Computed values

Within r²SCAN, Tb<sub>3</sub>Ni<sub>7</sub>B<sub>2</sub> (terbium nickel boride) (P6<sub>3</sub>/mmc) is found to have a hull distance of 0.0 meV atom⁻¹, a N(E<sub>F</sub>) of 0.46 per eV per atom, an unenhanced Sommerfeld coefficient γ of 13.1 mJ/(mol K²) and a crystallographic density D<sub>x</sub> of 9.63 g/cm^3. Ba<sub>2</sub>AgAu<sub>6</sub>Bi intermetallic (C2/m) was studied in r²SCAN, where its hull distance equals 118 meV atom⁻¹, its cohesive energy (E<sub>coh</sub>) equals 3.43 eV/atom, its N(E<sub>F</sub>) equals 0.33 per eV per atom, its unenhanced Sommerfeld coefficient γ equals 7.7 mJ/(mol K²), its crystallographic density D<sub>x</sub> equals 11.03 g/cm^3 and its heat of formation with spin-orbit effects included equals -0.438 eV/atom. Within r²SCAN, Mn2TiS4 (Cm) is found to have a hull distance of 45 meV atom⁻¹, a cohesive energy (E<sub>coh</sub>) of 4.52 eV/atom, a N(E<sub>F</sub>) of 0.12 per eV per atom, an unenhanced Sommerfeld coefficient γ of 1.89 mJ/(mol K²) and a crystallographic density D<sub>x</sub> of 3.71 g/cm^3. Within r²SCAN+rVV10, Ca<sub>2</sub>Y<sub>3</sub>Se<sub>6</sub> (calcium yttrium selenide) (C2/m) is found to have a hull distance of 3 meV atom⁻¹, a cohesive energy (E<sub>coh</sub>) of 5.30 eV/atom, a N(E<sub>F</sub>) of 0.24 per eV per atom, an unenhanced Sommerfeld coefficient γ of 6.3 mJ/(mol K²) and a crystallographic density D<sub>x</sub> of 4.67 g/cm^3. Within r²SCAN, Rh<sub>2</sub>FeSi (rhodium iron silicide) (P4/mmm) is found to have a hull distance of 70 meV atom⁻¹, a cohesive energy (E<sub>coh</sub>) of 5.59 eV/atom, a N(E<sub>F</sub>) of 0.43 per eV per atom, an unenhanced Sommerfeld coefficient γ of 4.04 mJ/(mol K²) and a crystallographic density D<sub>x</sub> of 9.28 g/cm^3. Within r²SCAN, V<sub>4</sub>W<sub>2</sub>Ga<sub>3</sub>C<sub>3</sub> (vanadium tungsten gallium carbide) (C2/c) is found to have a hull distance of 34 meV atom⁻¹, a cohesive energy (E<sub>coh</sub>) of 5.89 eV/atom, a N(E<sub>F</sub>) of 0.48 per eV per atom, an unenhanced Sommerfeld coefficient γ of 13.7 mJ/(mol K²), a crystallographic density D<sub>x</sub> of 9.23 g/cm^3 and a heat of formation with spin-orbit effects included of -0.388 eV/atom. Sc3Co2Ge7 (Cmmm) was studied in r²SCAN, where its hull distance equals 71 meV atom⁻¹, its cohesive energy (E<sub>coh</sub>) equals 4.49 eV/atom, its N(E<sub>F</sub>) equals 0.50 per eV per atom, its unenhanced Sommerfeld coefficient γ equals 14.0 mJ/(mol K²) and its crystallographic density D<sub>x</sub> equals 6.31 g/cm^3. Within r²SCAN, Ni<sub>14</sub>RhGe (nickel rhodium germanide) (Amm2) is found to have a hull distance of 52 meV atom⁻¹, a cohesive energy (E<sub>coh</sub>) of 4.68 eV/atom, a N(E<sub>F</sub>) of 1.09 per eV per atom, an unenhanced Sommerfeld coefficient γ of 41.0 mJ/(mol K²) and a crystallographic density D<sub>x</sub> of 9.44 g/cm^3. MgRuGe (magnesium ruthenium germanide) (I4mm) was studied in r²SCAN, where its hull distance equals 44 meV atom⁻¹, its cohesive energy (E<sub>coh</sub>) equals 4.29 eV/atom, its N(E<sub>F</sub>) equals 0.10 per eV per atom, its unenhanced Sommerfeld coefficient γ equals 0.72 mJ/(mol K²) and its crystallographic density D<sub>x</sub> equals 7.22 g/cm^3. Within r²SCAN, Ti2Ni9Rh (P4/mmm) is found to have a hull distance of 85 meV atom⁻¹, a cohesive energy (E<sub>coh</sub>) of 4.98 eV/atom, a N(E<sub>F</sub>) of 0.73 per eV per atom, an unenhanced Sommerfeld coefficient γ of 20.5 mJ/(mol K²) and a crystallographic density D<sub>x</sub> of 8.78 g/cm^3. Within r²SCAN, Co1 Fe1 Ge2 La1 (I-4m2) is found to have a hull distance of 79 meV atom⁻¹, a cohesive energy (E<sub>coh</sub>) of 4.69 eV/atom, a N(E<sub>F</sub>) of 0.51 per eV per atom, an unenhanced Sommerfeld coefficient γ of 6.00 mJ/(mol K²) and a crystallographic density D<sub>x</sub> of 7.40 g/cm^3. Ti6ZnSn (Pm-3) was studied in r²SCAN, where its hull distance equals 35 meV atom⁻¹, its cohesive energy (E<sub>coh</sub>) equals 4.31 eV/atom, its N(E<sub>F</sub>) equals 1.06 per eV per atom, its unenhanced Sommerfeld coefficient γ equals 20.00 mJ/(mol K²), its crystallographic density D<sub>x</sub> equals 5.73 g/cm^3 and its heat of formation with spin-orbit effects included equals -0.205 eV/atom. Within r²SCAN, U<sub>3</sub>Co<sub>2</sub>Si<sub>7</sub> (uranium cobalt silicide) (Cmmm) is found to have a hull distance of 0.0 meV atom⁻¹, a cohesive energy (E<sub>coh</sub>) of 5.38 eV/atom, a N(E<sub>F</sub>) of 0.52 per eV per atom, an unenhanced Sommerfeld coefficient γ of 14.5 mJ/(mol K²), a crystallographic density D<sub>x</sub> of 8.69 g/cm^3 and a heat of formation with spin-orbit effects included of -0.524 eV/atom. YbPdGa<sub>2</sub> intermetallic (Cmcm) was studied in r²SCAN, where its hull distance equals 0.0 meV atom⁻¹, its cohesive energy (E<sub>coh</sub>) equals 3.72 eV/atom, its N(E<sub>F</sub>) equals 0.91 per eV per atom, its unenhanced Sommerfeld coefficient γ equals 8.60 mJ/(mol K²), its crystallographic density D<sub>x</sub> equals 9.49 g/cm^3 and its heat of formation with spin-orbit effects included equals -0.778 eV/atom. Ca4IrIn (P-1) was studied in r²SCAN, where its hull distance equals 0.0 meV atom⁻¹, its cohesive energy (E<sub>coh</sub>) equals 3.41 eV/atom, its N(E<sub>F</sub>) equals 0.41 per eV per atom, its unenhanced Sommerfeld coefficient γ equals 5.82 mJ/(mol K²), its crystallographic density D<sub>x</sub> equals 4.36 g/cm^3 and its heat of formation with spin-orbit effects included equals -0.428 eV/atom. C2 P1 Si1 Ta4 (P-6m2) was studied in r²SCAN, where its hull distance equals 45 meV atom⁻¹, its cohesive energy (E<sub>coh</sub>) equals 7.59 eV/atom, its N(E<sub>F</sub>) equals 0.25 per eV per atom, its unenhanced Sommerfeld coefficient γ equals 4.80 mJ/(mol K²), its crystallographic density D<sub>x</sub> equals 12.31 g/cm^3 and its heat of formation with spin-orbit effects included equals -0.701 eV/atom. Within r²SCAN, Sc<sub>2</sub>Mg<sub>2</sub>Zn intermetallic (I4/mmm) is found to have a hull distance of 9 meV atom⁻¹, a cohesive energy (E<sub>coh</sub>) of 2.77 eV/atom, a N(E<sub>F</sub>) of 0.70 per eV per atom, an unenhanced Sommerfeld coefficient γ of 8.20 mJ/(mol K²) and a crystallographic density D<sub>x</sub> of 3.18 g/cm^3. Within r²SCAN, BiNiTe (bismuth nickel telluride) (Pmn2<sub>1</sub>) is found to have a hull distance of 0.0 meV atom⁻¹, a cohesive energy (E<sub>coh</sub>) of 3.23 eV/atom, a N(E<sub>F</sub>) of 0.61 per eV per atom, an unenhanced Sommerfeld coefficient γ of 4.29 mJ/(mol K²), a crystallographic density D<sub>x</sub> of 9.38 g/cm^3 and a heat of formation with spin-orbit effects included of -0.127 eV/atom. Within r²SCAN, SrGdFe<sub>4</sub>C<sub>4</sub> (strontium gadolinium iron carbide) (P4/mmm) is found to have a hull distance of 151 meV atom⁻¹, a cohesive energy (E<sub>coh</sub>) of 5.49 eV/atom, a N(E<sub>F</sub>) of 0.44 per eV per atom, an unenhanced Sommerfeld coefficient γ of 10.4 mJ/(mol K²) and a crystallographic density D<sub>x</sub> of 7.07 g/cm^3. Within r²SCAN+rVV10, Ba<sub>2</sub>IrGa intermetallic (R3m) is found to have a hull distance of 0.0 meV atom⁻¹, a cohesive energy (E<sub>coh</sub>) of 4.20 eV/atom, a N(E<sub>F</sub>) of 0.92 per eV per atom, an unenhanced Sommerfeld coefficient γ of 8.64 mJ/(mol K²), a crystallographic density D<sub>x</sub> of 6.15 g/cm^3 and a heat of formation with spin-orbit effects included of -0.420 eV/atom. Within r²SCAN, Co<sub>2</sub>ZnSn intermetallic (P4/mmm) is found to have a hull distance of 159 meV atom⁻¹, a cohesive energy (E<sub>coh</sub>) of 3.42 eV/atom, a N(E<sub>F</sub>) of 0.26 per eV per atom, an unenhanced Sommerfeld coefficient γ of 2.48 mJ/(mol K²), a crystallographic density D<sub>x</sub> of 9.31 g/cm^3 and a heat of formation with spin-orbit effects included of 0.131 eV/atom. Within r²SCAN, CaMg2Ag2Sn2 (R-3m) is found to have a hull distance of 15 meV atom⁻¹, a cohesive energy (E<sub>coh</sub>) of 2.88 eV/atom, a N(E<sub>F</sub>) of 0.22 per eV per atom, an unenhanced Sommerfeld coefficient γ of 3.64 mJ/(mol K²), a crystallographic density D<sub>x</sub> of 5.57 g/cm^3 and a heat of formation with spin-orbit effects included of -0.346 eV/atom. Within r²SCAN, Mg<sub>12</sub>ZnGa<sub>3</sub> intermetallic (P4/mmm) is found to have a hull distance of 46 meV atom⁻¹, a cohesive energy (E<sub>coh</sub>) of 1.97 eV/atom, a N(E<sub>F</sub>) of 0.34 per eV per atom, an unenhanced Sommerfeld coefficient γ of 13.0 mJ/(mol K²) and a crystallographic density D<sub>x</sub> of 2.94 g/cm^3. Within r²SCAN, N5 P1 Y3 (I4/mcm) is found to have a hull distance of 139 meV atom⁻¹, a cohesive energy (E<sub>coh</sub>) of 5.87 eV/atom, a N(E<sub>F</sub>) of 0.41 per eV per atom, an unenhanced Sommerfeld coefficient γ of 8.73 mJ/(mol K²) and a crystallographic density D<sub>x</sub> of 5.57 g/cm^3.